Simulation summary

formula; symmetry; functional; result
C24H32Cl12N6O2Pd3; No. 2; r²SCAN+rVV10; formation energy -0.34 eV per atom
PbZn3Se2Te2; No. 8; PET-OMat-S (machine-learned potential); lowest zone-center optical phonon frequency (negative if imaginary) -93.45 cm-1